First-principles data

HSE06 hybrid DFT run on Na2S2O7 (Fmm2, orthorhombic) finished: magnetic moment = 0.00 μB/formula unit
r2SCAN+rVV10 run on Cs4Au6S5 (P31m) finished: M_tot per f.u. = 0.00 Bohr magnetons
r2SCAN meta-GGA run on Sc3Mn2IrSnGe2 (Amm2, orthorhombic) (remark: another spin order may be lower) finished: net magnetic moment = 6.86 μB per formula unit
r2SCAN+rVV10 run on MgZrSb2 (R-3m, rhombohedral) finished: net magnetic moment = 0.00 μB per formula unit